formula	symmetry	functional	unit cell volume [Å³]	number of formula units Z
GeS4Sn	I-4	r2SCAN meta-GGA	317.8	2
chalcopyrite LiInTe2	I-42d	PET-MAD-S 1.6 (machine-learned potential)	529.8	4